Compound & Space group & Functional & Remark & Result \\
\hline
TiP$_2$ & Pnma, orthorhombic & r²SCAN+rVV10 & metallic, and in good metals electrons carry most of the heat & κ$_e$ at 300 K (Wiedemann–Franz, r2SCAN) 15.00 W m-1 K-1; average sound velocity v$_m$ 5.29 km s⁻¹; maximum speed of sound in any direction 8.68 km s⁻¹; slowest speed of sound in any crystal direction 3.92 km s⁻¹; polycrystalline acoustic impedance 34.2 MRayl; amorphous limit of the lattice thermal conductivity at 300 K from the Cahill model 1.29 W m-1 K-1 \\
AlTiRh$_2$ & I4/mmm, tetragonal & DFT-r2SCAN & metallic, and in good metals electrons carry most of the heat & κ$_e$ at 300 K (Wiedemann–Franz, PBEsol) 26 W m-1 K-1; Pugh ratio (K/G) 2.17; longitudinal sound velocity v$_L$ 6.46 km s⁻¹; shear wave velocity 3.45 km s⁻¹; mean sound velocity v$_m$ 3.86 km s⁻¹; θ$_D$ 476 K; lower limit of lattice thermal conductivity 1.3 W m-1 K-1 \\
LaYPd4Al2 & P-6m2 & DFT-r2SCAN & metallic, and in good metals electrons carry most of the heat & electron thermal conductivity k$_e$ at 300 K (WF law) 41 W m-1 K-1; Pugh ratio (K/G) 2.80; longitudinal sound velocity v$_L$ 4.45 km s⁻¹; shear wave velocity 2.19 km s⁻¹; mean sound velocity v$_m$ 2.46 km s⁻¹; θ$_D$ 271 K; lower limit of lattice thermal conductivity 0.67 W m-1 K-1 \\
Au$_2$Nb$_3$ & I4/mmm, tetragonal & DFT-r2SCAN & metallic, and in good metals electrons carry most of the heat & electron thermal conductivity k$_e$ at 300 K (WF law) 26 W m-1 K-1; Pugh ratio (K/G) 4.63; longitudinal sound velocity v$_L$ 4.35 km s⁻¹; shear wave velocity 1.78 km s⁻¹; mean sound velocity v$_m$ 2.02 km s⁻¹; θ$_D$ 231 K; lower limit of lattice thermal conductivity 0.65 W m-1 K-1 \\
Pd$_2$Co & I4/mmm, tetragonal & DFT-r2SCAN & metallic, and in good metals electrons carry most of the heat & κ$_e$ at 300 K (Wiedemann–Franz, PBEsol) 240 W m-1 K-1; Pugh ratio (K/G) 2.51; longitudinal sound velocity v$_L$ 4.98 km s⁻¹; shear wave velocity 2.54 km s⁻¹; mean sound velocity v$_m$ 2.85 km s⁻¹; θ$_D$ 353 K; lower limit of lattice thermal conductivity 0.97 W m-1 K-1 \\
Mg2Ga5 & I4/mmm & DFT-r2SCAN & metallic, and in good metals electrons carry most of the heat & electron thermal conductivity k$_e$ at 300 K (WF law) 43 W m-1 K-1; Pugh ratio (K/G) 1.80; longitudinal sound velocity v$_L$ 4.66 km s⁻¹; shear wave velocity 2.63 km s⁻¹; mean sound velocity v$_m$ 2.93 km s⁻¹; θ$_D$ 329 K; lower limit of lattice thermal conductivity 0.79 W m-1 K-1 \\